SrLaO [C2/m], (100) surface, ending in Sr over Sr and Sr and, on the other side, ending in 2 La over 4 O / r²SCAN+rVV10 / surface energy γ̄ (mean of top and bottom surfaces) 0.47 J/m² / mean tensile surface stress averaged over in-plane directions 0.3 N/m
(210)-oriented Y5Al3C4 surface [P4/mbm], outermost layer Al (out of AlC), subsurface Y (out of Y3Al), C (out of AlC) and C and, on the other side, outermost layer Al (out of AlC), subsurface Y2Al (out of Y3Al), C (out of AlC) and C / r2SCAN / surface energy γ̄ (mean of top and bottom surfaces) 1.51 J/m² / mean tensile surface stress averaged over in-plane directions 0.5 N/m